{"formula": "SrGa₂Se₄O₁₂", "sg": "No. 2", "xc": "DFT (r2SCAN)", "energy above the ground-state hull [meV atom⁻¹]": 0.0, "cohesive energy (E_coh) [eV per atom]": 4.20, "density [g/cm^3]": 4.66}
{"formula": "Hf8C3N2", "sg": "C2/m", "xc": "DFT (r2SCAN)", "C11 [GPa]": 368, "C12 [GPa]": 96.0, "C13 [GPa]": 94.5, "C22 [GPa]": 369, "C23 [GPa]": 94.0, "C33 [GPa]": 343}
{"formula": "CdGaCl₅ (cadmium gallium chloride)", "sg": "No. 15", "xc": "r2SCAN+rVV10", "volume [Å³/atom]": 27.3}
{"formula": "Cu(001) on LaAlO3(10−10) (rhombohedral perovskite structure)", "xc": "r2SCAN+rVV10 with HSE06 band edges", "electron injection barrier [eV]": 1.63}
{"formula": "a-Si₀.₈₆Mg₀.₁₄O₁.₄₂N₀.₂₉", "xc": "hybrid DFT (HSE06)", "remark": "a learned potential made the glass", "calculated band gap (tail states included) [eV]": 4.563}
{"formula": "Sc-Rh-Pd compound Sc₄Rh₂Pd₃", "sg": "No. 164", "xc": "DFT (r2SCAN)", "reflectance at a wavelength of 450 nm [%]": 37, "reflectance at a wavelength of 550 nm [%]": 47, "reflectance at a wavelength of 633 nm [%]": 52, "reflectance at a wavelength of 650 nm [%]": 54}
{"formula": "ScTi₂ZnC (scandium titanium zinc carbide)", "sg": "No. 123", "xc": "DFT (r2SCAN)", "unscreened plasma frequency [eV]": 2.92, "vF,rms [×10⁵ m/s]": 3.37, "product of resistivity and mean free path [×10⁻¹⁶ Ω m²]": 19.4, "minimum unscreened plasma frequency [eV]": 2.62, "maximum plasma energy ħω_p [eV]": 3.06, "resistivity × MFP along the best axis [×10⁻¹⁶ Ω m²]": 18.0}
{"formula": "Ti-Mn-Fe compound Ti₂MnFe₃", "sg": "No. 194", "xc": "DFT (r2SCAN)", "ε″ (interband, 3 eV)": 17, "ε″ (interband, 5 eV)": 7.7}
{"formula": "Fe₅CoGe₆ (iron cobalt germanide)", "sg": "No. 10", "case": "(010) surface plane, terminated by half a plane of Ge over Fe₅CoGe₂", "xc": "DFT (r2SCAN)", "vacuum work function [eV]": 4.94}
{"formula": "Sr-Ni-In compound Sr₂Ni₂In", "sg": "No. 15", "xc": "DFT (r2SCAN)", "C_abs/V of a small sphere in water (400–700 nm) [μm²/μm³]": 23, "C_abs/V of a small sphere in water (700–1350 nm) [μm²/μm³]": 5.4}
{"formula": "Bi₂AgSbO₆", "sg": "No. 146", "xc": "hybrid DFT (HSE06)", "calculated band gap [eV]": 3.90}
{"formula": "(10-11) Hf₃GeN₂ surface", "sg": "No. 194", "xc": "DFT (r2SCAN)", "surface energy [J/m2]": 1.79}
{"formula": "BaRuIrGe₂ (barium ruthenium iridium germanide)", "sg": "No. 119", "case": "(100) surface plane, 4.3 Å film", "xc": "DFT (r2SCAN)", "calculated band gap [eV]": 0.00}
{"formula": "Sc₂MnB₆ (scandium manganese boride)", "sg": "No. 55", "xc": "DFT (r2SCAN)", "volume [Å³/atom]": 9.1}
{"formula": "chalcopyrite CuGaS2", "sg": "I-42d", "xc": "DFT (r2SCAN)", "r2SCAN Boltzmann-transport lattice thermal conductivity κl along the best-conducting direction at 300 K [W/(m K)]": 12.04}
{"formula": "Ga₂SrB₂O₇", "sg": "No. 63", "case": "at 300 K", "xc": "DFT (r2SCAN)", "90% quantile of the κL-weighted phonon frequency distribution [cm-1]": 272}
{"formula": "Ca-Ir-Sn compound CaIr₃Sn₇", "sg": "No. 167", "xc": "DFT (r2SCAN)", "Ca-site Vzz [×10²¹ V/m²]": 1.20, "ηQ(Ca)": 0.00, "Ca quadrupolar coupling magnitude [MHz]": 1.18, "highest-frequency Ca NQR line [MHz]": 0.253}
{"formula": "C12H17ClN2OS", "sg": "P-1", "xc": "r2SCAN+rVV10", "S quadrupolar coupling magnitude [MHz]": 36.3, "highest-frequency S NQR line [MHz]": 20.4, "Cl-site Vzz [×10²¹ V/m²]": 2.57, "ηQ(Cl)": 0.87, "Cl quadrupolar coupling magnitude [MHz]": 5.08, "highest-frequency Cl NQR line [MHz]": 2.84}
{"formula": "Ni6CuGe", "sg": "P-6m2", "case": "+2% uniaxial strain along [1-100]", "xc": "DFT (PBEsol)", "mean transverse normal strain [%]": -0.652}
{"formula": "RbLaHgSe₃ (rubidium lanthanum mercury selenide)", "sg": "No. 63", "xc": "r2SCAN+rVV10 shifted to the HSE06 gap", "calculated absorption threshold measured from the band-gap energy [eV]": 0.05, "direct absorption onset at α = 10 μm⁻¹ [eV]": 3.30, "direct absorption coefficient at 589 nm [per μm]": 0.00, "ideal solar cell efficiency for a 0.5 μm thick absorber with direct absorption only [%]": 16.0}
{"formula": "monoclinic CdCs₂I₄", "sg": "No. 11", "xc": "r2SCAN+rVV10", "C46 [GPa]": 1.3}
{"formula": "Li₆NBr₃", "sg": "No. 14", "xc": "DFT (r2SCAN)", "elastic shear modulus [GPa]": 12.7, "tensile modulus [GPa]": 32.7, "Poisson ratio (ν)": 0.29, "density [g/cm^3]": 2.77, "bulk modulus [GPa]": 25.2, "universal elastic anisotropy index": 1.6}
{"formula": "Nb₂AlC (niobium aluminum carbide)", "sg": "No. 160", "xc": "vdW-DF3-opt2", "remark": "doubtful: it includes the strain energy of another functional's geometry", "enthalpy of formation [eV per atom]": -0.57}
{"formula": "Ti₂AlC(0001)/trigonal silica(10-10) interface", "xc": "r2SCAN+rVV10 with HSE06 band edges", "remark": "this method failed a lab check: a barrier's change between two metals on one substrate", "electron injection barrier [eV]": 2.41, "hole injection barrier [eV]": 5.45}
{"formula": "Rb4PmAc3O8", "sg": "R-3m", "xc": "DFT (r2SCAN)", "remark": "4f levels left out", "energy above the ground-state hull [meV atom⁻¹]": 11, "density [g/cm^3]": 6.51, "ΔEf with SOC [eV per atom]": -2.743}
{"formula": "Sr₃Fe₂O₅ (strontium iron oxide)", "sg": "No. 65", "case": "(041) surface plane, terminated by half a plane of O over SrO", "xc": "r2SCAN+U", "magnetic moment within the atomic spheres of the uppermost Fe atoms [Bohr magnetons]": 3.21}
{"formula": "CoRaIO₆", "sg": "No. 149", "xc": "DFT (r2SCAN)", "energy above the ground-state hull [meV atom⁻¹]": 0.0, "cohesive energy (E_coh) [eV per atom]": 4.08, "density [g/cm^3]": 6.30, "ΔEf with SOC [eV per atom]": -1.346}
{"formula": "Sr-Mg-Sn compound Sr₂Mg₆Sn₃", "sg": "No. 189", "xc": "DFT (r2SCAN)", "Mg–Sn nearest-neighbor distance [Å]": 2.84, "Sr–Sn nearest-neighbor distance [Å]": 3.61}
{"formula": "K₃RbPo₂", "sg": "No. 115", "xc": "r2SCAN+D3(BJ)-ATM", "CBM effective mass [m0]": 0.27}
{"formula": "LiNbO₂ (lithium niobium oxide)", "sg": "No. 194", "xc": "DFT (r2SCAN)", "electronic contribution to the dielectric constant": 8.26, "frequency of the lowest Γ-point optical mode [cm-1]": 71, "frequency of the highest optical mode at the Γ point (LO–TO splitting included) [cm-1]": 733}
{"formula": "Ca₄Mn₄O₁₁ (calcium manganese oxide)", "sg": "No. 4", "xc": "r2SCAN+U", "Mn 3d electron count per atom (filled states)": 4.9, "normalized first moment of the occupied Mn 3d projected density of states about the VBM [eV]": -3.80, "O 2p electron count per atom (filled states)": 5.1, "normalized first moment of the occupied O 2p projected density of states about the VBM [eV]": -2.64}
{"formula": "Pd-Cu-Zn compound Pd₄CuZn₅", "sg": "No. 123", "xc": "DFT (r2SCAN)", "volume [Å³/atom]": 13.6}